C8H9NO6 in Pc was studied in r²SCAN+rVV10, where its me* (DOS) equals 5.1 m_e, its effective DOS Nc (T = 300 K) equals 2.9e+20 per cm³, its gap to the next-higher conduction band equals 0.00 eV, its effective mass of holes equals 3.0 m_e, its DOS effective mass m*_DOS (holes) equals 3.1 m_e and its valence-band effective DOS at 300 K equals 1.4e+20 per cm³.
LiDyO2 in Pnma was studied in r2SCAN, where its elastic modulus c11 equals 233 GPa, its elastic modulus c12 equals 74.4 GPa, its elastic modulus c13 equals 95.3 GPa, its elastic modulus c22 equals 248 GPa, its elastic modulus c23 equals 70.8 GPa and its elastic modulus c33 equals 208 GPa.
Within r²SCAN+U, RaSr2CoO5 in I4/mcm is found to have an electric field gradient Vzz at Co of -2.66 ×10²¹ V/m², an EFG asymmetry parameter η at the Co site of 0.00, a magnitude of the Co quadrupole coupling constant of 27.1 MHz and a frequency of the uppermost Co NQR line of 5.80 MHz.
Within r2SCAN, ordered Y2Mg0.5Zn0.5Al in R-3m is found to have an E_f of -0.39 eV per atom.
Within r2SCAN, ordered Ba0.5Ca0.5SeO4 in R-3 is found to have an electron effective mass m* of 0.59 m_e.
Within r²SCAN+rVV10, a cubic Ba2MgWO6(100)/cotunnite-type BaH2(100) junction is found to have an ideal work of separation (W_sep) of 1.77 J m-2, a shortest interatomic distance across the interface of 1.86 Å and an interface dipole Δ of 0.0411 eV.
a monoclinic SrBi2O4(100)/cubic BaSnO3(110) junction was studied in r²SCAN+rVV10, where its ideal work of separation (W_sep) equals 0.699 J m-2, its shortest interatomic distance across the interface equals 2.78 Å and its interface dipole Δ equals -0.370 eV.
Within r2SCAN, Y2SnSi in P21/m is found to have an yttrium 4d density of states at the Fermi energy per eV per yttrium atom of 0.69, a tin 5s density of states at the Fermi energy per eV per tin atom of 0.005, a tin 5p density of states at the Fermi energy per eV per tin atom of 0.20 and a silicon 3p density of states at the Fermi energy per eV per silicon atom of 0.17.
Ca2Rh5SiB2 in P4/mbm was studied in r2SCAN, where its lightness (L*) equals 73, its CIELAB a* equals -2, its CIELAB b* equals 6 and its C* equals 6.
RbKTeF6 in P3 was studied in r2SCAN, where its closest Te–F contact distance equals 1.98 Å, its closest K–F contact distance equals 2.74 Å and its closest Rb–F contact distance equals 2.75 Å.
Within r2SCAN, SrPdO3 in Cmcm (evaluated at temperature T = 300 K) is found to have a median heat-carrier speed in the most thermally conductive direction of 2.6 km/s and a median lifetime of phonons carrying heat along the best-conducting direction of 11 ps.
Within r²SCAN+rVV10 shifted to the HSE06 gap, Rb2CeI4Cl2 in C2/m is found to have a calculated blueshift of the absorption onset from the bandgap of 0.27 eV, a direct-transition absorption onset at α = 10 × 10⁴ cm⁻¹ of 2.35 eV, a coefficient of direct absorption for 589 nm light of 0.93 per μm and an ideal solar conversion efficiency of a 0.5 micron thick PV cell without phonon-assisted absorption of 17.7 %.